Calculated properties

With r2SCAN meta-GGA, we obtain for a (0 1 3) slab of RhZrAs (Pnma, orthorhombic) a workfunction of 3.9 eV.
With r2SCAN meta-GGA, we obtain for MoW2Ti3B4 (Amm2, orthorhombic) an EFG V_zz (W) of -5.93 ×10²¹ V/m², a η of the EFG at W of 0.94, an EFG V_zz (Mo) of 2.30 ×10²¹ V/m², a η of the EFG at Mo of 0.53, a magnitude of e²qQ/h at the Mo site of 1.23 MHz and a Mo NQR frequency ν_NQR (highest line) of 0.351 MHz.
With r2SCAN meta-GGA, we obtain for the 193Ir Mössbauer spectrum of NbIr6Al5 (Immm) an average isomer shift relative to Ir metal of -0.05 mm/s.
Calculations on the (10-17) surface of 9R Li (R-3m) with r2SCAN meta-GGA yield a workfunction of 3.0 eV. Experiment gives Li (phase not stated) a work function of 2.9 eV (relatively uncertain value, field emission).
With HSE06+D3(BJ), we obtain for Zr3TeSe5 (P31m, trigonal) a calculated bandgap of 0.3 eV.
With r2SCAN meta-GGA, we obtain for Bi4Rh6Ca (P-6m2, hexagonal) a product of resistivity and electron mean free path along the least favourable axis of 24.2 ×10⁻¹⁶ Ω m².
Calculations on Sn12HgSe24 (R-3, rhombohedral) with r²SCAN+rVV10 yield a ΔE_f of -0.4 eV atom⁻¹.
With DFT-LDA, we obtain for LiBS2 (I-42d, tetragonal) a compression modulus of 79 GPa.
Calculations on an InGaAs (In content 31.25%)/Al0.9375Ga0.0625As0.9375Sb0.0625 heterostructure on a (001) GaAs substrate with HSE06+SOC yield a conduction band lineup (Al0.9375Ga0.0625As0.9375Sb0.0625 measured from In0.3125Ga0.6875As) of 0.412 eV, a valence band lineup (In0.3125Ga0.6875As measured from Al0.9375Ga0.0625As0.9375Sb0.0625) of 0.497 eV, a calculated bandgap of In0.3125Ga0.6875As of 0.878 eV and a calculated bandgap of Al0.9375Ga0.0625As0.9375Sb0.0625 of 1.79 eV.
Calculations on Al3Au8Y3 (C2/m, monoclinic) with r2SCAN meta-GGA yield a real relative permittivity (n² − k²) at 633 nm of -10 and an imaginary permittivity ε″ at 633 nm of 14.
With r2SCAN meta-GGA, we obtain for LaAu4In2 (I4/mmm) a CIELAB lightness L* of 85, a CIELAB a* of 0.00, a colour coordinate b* of 3 and a CIELAB chroma C* of 3.
Calculations on Rh4NiGe2 (R-3m, rhombohedral) with r2SCAN meta-GGA yield a m(Ni) of 0.98 μB.
Calculations on RhCrV3 (C2/m, monoclinic) with r²SCAN+SOC yield a magnetocrystalline anisotropy coefficient of 0.041 MJ/m³, a MAE of 0.0042 meV per magnetic atom and a total spin magnetisation (μ₀M_spin) of 0.11 T.
With r2SCAN meta-GGA, we obtain for a substitutionally disordered alloy of Cd0.625Zn0.375GeP2 (I-42d, tetragonal) a mixing energy per atom (ΔE_mix) of 10.8 meV/atom, a ΔH_mix/[x(1 − x)] of 0.185 eV per shared site, a mass per unit volume of 4.43 g/cm³ and a relative volume deviation from Vegard's law of 0.0 %.
Calculations on Sr3Zn3In (Cmcm) with r2SCAN meta-GGA yield a Sr 4d contribution to N(E_F) in states per eV per Sr atom of 0.58, a Zn 3d contribution to N(E_F) in states per eV per Zn atom of 0.006, an In 5s contribution to N(E_F) in states per eV per In atom of 0.016 and an In 5p contribution to N(E_F) in states per eV per In atom of 0.41.
Calculations on GaCaSr3 (P42/mnm, tetragonal) with r2SCAN meta-GGA yield a density of electronic states at ε_F of 0.81 per eV per atom.
Calculations on Co2AgSbTe4 (I-42m, tetragonal) with DFT (PBEsol) yield a DOS within ~0.2 eV of E_F of 0.792 states/eV per atom, a Voigt–Reuss–Hill shear modulus of 5.19 GPa, a Young's modulus (Voigt–Reuss–Hill average) of 15.15 GPa, a single-crystal elastic constant C11 of 72.25 GPa, a single-crystal elastic constant C12 of 53.97 GPa and a single-crystal elastic constant C13 of 57.21 GPa.
Calculations on a (10-10)-oriented slab of Sn2Ir2Mg (film thickness ~12 Å, plane indexed on the ordered lattice, Co replacing the outermost Ir atoms) with DFT (PBEsol) yield a mean nearest-neighbor separation of 2.613 Å, a thickness between the outermost atoms of 10.24 Å and a first-neighbor distance from a substitutional site to the film's host atoms of 2.492 Å.
With r²SCAN with HSE06 band edges, we obtain for Mg_{In} in InLaS3 (Pnma, orthorhombic) (in the growth regime where the defect forms most readily) (remark: further charges may be stable) a ΔH_f (E_F = E_VBM + E_g/2) of 0.32 eV.
Calculations on a sheet of TaSnPt2Se8 (Pm) (2 layers) with rVV10 yield a cleavage energy E_cl of 0.5 J/m².
Calculations on Cs2PuI4Br2 (C2/m) with r²SCAN+U yield an absolute local spin moment on Pu including SOC of 3.96 μB.
With r2SCAN meta-GGA, we obtain for ordered Sn0.75Ge0.25Se (Pm, monoclinic) a refractive index for light polarized at θ = 65° from z and φ = 180° from x of 3.707, a refractive index for light polarized at θ = 25° from z and φ = 0° from x of 3.817 and a refractive index for light polarized along the b axis of 3.975.
Calculations on BaGeN (C2/m) with r2SCAN meta-GGA yield a ΔE_f of -0.6 eV atom⁻¹.
With r2SCAN meta-GGA, we obtain for Ce2UNpN6 (P21/c) a cell volume per atom of 15 Å^3/atom.